| compound | symmetry | functional | paramagnetic Curie–Weiss temperature [K] |
|---|---|---|---|
| SnMnTl₂Se₄ | I4̄2m | r2SCAN+rVV10 | -85 |